| Formula | Symmetry | Functional | Reflectance trough wavelength [nm] | R_min at the reflectivity dip [%] |
|---|---|---|---|---|
| YRhBN | P4/nmm | DFT-r2SCAN | 450 | 32 |